Simulation summary

## Cl1 H2 O2 Yb1 (Pnma, No. 62), at T = 300 K
r2SCAN+rVV10 results
percentage ratio of third-order to harmonic forces under classical thermal sampling: 17

## La4 Sb3 Se1 (P2/c, No. 13)
r2SCAN+rVV10 results
Fermi-level density of states: 0.31 per eV per atom

## Ta1 Te4 Zr1 (C2/m, No. 12)
r2SCAN+rVV10 results
remark: metallic, and in good metals electrons carry most of the heat
bulk/shear modulus ratio: 1.37
longitudinal speed of sound: 2.87 km s⁻¹
shear-wave speed cs: 1.75 km s⁻¹
Debye-averaged speed of sound: 1.93 km s⁻¹
θ_Debye: 187 K
minimum lattice thermal conductivity: 0.38 W/m·K

## Cd5 Se3 Te2 (Imm2, No. 44), (010) biaxial strain, ε∥ = +1.6%, ε⊥ = 0
GGA-PBEsol results
lowest q = 0 optical phonon frequency ν_opt (minus sign if imaginary): 31.22 1/cm

## Sc2VAl3 (R-3m)
r²SCAN results
Sc 3d orbital occupancy per atom: 1.8
occupied Sc 3d band centre relative to EF: -1.42 eV
V 3d orbital occupancy per atom: 3.9
occupied V 3d band centre relative to EF: -1.23 eV
Al 3p orbital occupancy per atom: 2.5
occupied Al 3p band centre relative to EF: -2.83 eV

## K3NaZr2O6 (C2/m)
r²SCAN results
effective mass of electrons: 1.20 m₀

## F4 H2 Mg3 O2 (Pnnm, No. 58)
r²SCAN results
volume per atom: 9.5 Å^3/atom

## Cu4 In2 Mg1 Sc1 (P4/mmm, No. 123)
r²SCAN results
formation enthalpy: -0.21 eV/atom

## Ag1 Ga1 Se3 Zn1 (Cm, No. 8)
r2SCAN with spin–orbit coupling results
remark: The undoped crystal's own electrons and holes change the coefficient by 10 μV/K or more up to 10¹⁸ per cm³ at 600 K and up to 10¹⁹ at 900 K, and the second set's often at heavier doping and lower temperature too. Those values, of which some even have their sign reversed, hang on the gap, and on giving electrons and holes the same relaxation time. r2SCAN usually makes a gap too narrow. HSE06 gives these bands a gap of 1.14 eV
600 K conductivity-to-relaxation-time ratio (undoped): 0.021 ×10¹⁸ per Ω m s
900 K conductivity-to-relaxation-time ratio (undoped): 0.22 ×10¹⁸ per Ω m s

## Fm-3m Co2FeAl(110) on Fd-3m Si(110)
r2SCAN+rVV10 with HSE06 band edges results
remark: this method failed a lab check: a barrier's change between two metals on one substrate
ΦBn: 0.495 eV
ΦBp: 0.621 eV

## CsCl-type RhIn, -2% (001) biaxial strain
SevenNet-0 (machine-learned potential) results
remark: without LO-TO splitting
highest phonon wavenumber at q = 0 (without LO–TO splitting): 162 1/cm

## Y3O2(SeO3)2Cl (Pnma)
r2SCAN with spin–orbit coupling results
r2SCAN Eg w/ SOC: 4.83 eV

## Au1 Cu1 S1 (Cmcm, No. 63)
r²SCAN results
mean net atomic charge of Cu from Bader analysis: 0.49 e
mean net atomic charge of Au from Bader analysis: 0.05 e
mean net atomic charge of S from Bader analysis: -0.54 e

## C7H5CuN5O3 (P-1, No. 2)
r2SCAN+rVV10 results
E_hull: 256 meV/atom
cohesive energy Ec: 5.08 eV/atom
density: 2.07 g/cm^3

## Ti2CS (P63/mmc)
r2SCAN with spin–orbit coupling results
remark: The undoped crystal's own electrons and holes change the coefficient by 10 μV/K or more up to 10²¹ per cm³ at 300 K, up to 10²¹ at 600 K and up to 10²¹ at 900 K, and the second set's often at heavier doping and lower temperature too. Those values, of which some even have their sign reversed, hang on the overlap, and on giving electrons and holes the same relaxation time. r2SCAN can close a real gap
intrinsic a-axis conductivity per unit relaxation time (σa/τ) at T = 300 K: 150 ×10¹⁸ per Ω m s
intrinsic a-axis conductivity per unit relaxation time (σa/τ) at T = 600 K: 170 ×10¹⁸ per Ω m s
intrinsic a-axis conductivity per unit relaxation time (σa/τ) at T = 900 K: 190 ×10¹⁸ per Ω m s
σcc/τ at zero doping and T = 300 K: 120 ×10¹⁸ per Ω m s
σcc/τ at zero doping and T = 600 K: 120 ×10¹⁸ per Ω m s
σcc/τ at zero doping and T = 900 K: 130 ×10¹⁸ per Ω m s

## Ge1 Se3 Sn1 (P21/c, No. 14)
r2SCAN+rVV10 results
E_hull: 7 meV/atom
cohesive energy Ec: 3.49 eV/atom
density: 5.17 g/cm^3
E_form (SOC): -0.360 eV/atom

## monoclinic Ba2BiSbO6, small electron polaron
r²SCAN results
remark: no self-trapped carrier was found
trapping energy E_trap: 0.00 eV

## C11H11N3O (P21)
r2SCAN+rVV10 results
energy separation between the two highest valence bands: 0.00 eV

## Mo1 Zr1 (Imma, No. 74)
r²SCAN results
lightness (L*): 80
CIELAB red-green coordinate a*: 0.00
color parameter b*: 0.00
CIELAB chroma C*: 0.00

## MnGe2O6 (P42/mnm), (201) surface
r²SCAN results
surface energy per unit area: 1.39 J/m²

## As1 Se6 Sn3 (P21/m, No. 11)
r2SCAN+rVV10 results
mean net atomic charge of Sn from Bader analysis: 1.12 e
mean net atomic charge of As from Bader analysis: 0.64 e
mean net atomic charge of Se from Bader analysis: -0.66 e

## CoF2 (101) [P42/mnm] covered by Pt (111) [Fm-3m]
r2SCAN+rVV10 results
remark: this method failed a lab check: work of separation
work of interfacial separation: 0.876 J/m²

## Ge4 La3 Li4 (Immm, No. 71), point defect V_{La}⁰, 4j site at (0.5, 0, 0.37), La-rich conditions
r²SCAN results
formation energy before relaxation: 4.80 eV

## Hg1 Mg2 S3 (Fdd2, No. 43), point defect S_{Hg}
r2SCAN with HSE06 band edges results
remark: further charges may be stable
number of unpaired electrons in the +2 charge state: 0.00
number of unpaired electrons in the +1 charge state: 1
number of unpaired electrons in the 0 charge state: 0.00
number of unpaired electrons in the -2 charge state: 0.00

## Cs1 I6 Pb1 Y1 (P312, No. 149)
r²SCAN results
r2SCAN-calculated gap in the absence of spin-orbit effects: 3.52 eV

## As6 Na1 Rb6 Y1 Zr2 (Ibam, No. 72)
HSE results
calculated smallest direct gap: 1.52 eV
calculated E_gap with SO coupling: 1.45 eV

## Ba1 O7 U2 (I41/amd, No. 141), holes
r2SCAN with spin–orbit coupling results
remark: The holes are so heavy that they may hop rather than move in bands, which the calculation assumes
largest ratio of power factor to scattering time at 300 K: 9.8 ×10¹⁰ W/(m K² s)
largest ratio of power factor to scattering time at 600 K: 11 ×10¹⁰ W/(m K² s)
largest ratio of power factor to scattering time at 900 K: 11 ×10¹⁰ W/(m K² s)

## Sc2Se3 (111) [Fddd] covered by Ag (100) [Fm-3m]
r2SCAN+rVV10 results
remark: this method failed a lab check: work of separation
work of interfacial separation: 0.818 J/m²

## Cu1 Ga1 Se1 Te1(11-1) slab (Cc, No. 9), Cu termination above Se, from the bulk band edges
r2SCAN+rVV10 results
surface IP: 5.01 eV

## Al1 Ga1 Mn1 O4 (Cmcm, No. 63)
r2SCAN+U results
mean net atomic charge of Mn from Bader analysis: 1.57 e
mean net atomic charge of Ga from Bader analysis: 1.90 e
mean net atomic charge of Al from Bader analysis: 2.55 e
mean net atomic charge of O from Bader analysis: -1.50 e

## Ag2Zn0.75Fe0.25SiS4 (Pc), random alloy
HSE results
calculated VBM–CBM gap: 2.98 eV

## Ag3 Rb1 Se2(110) slab (C2/m, No. 12), 8.3 Å thick film
HSE results
calculated VBM–CBM gap: 2.20 eV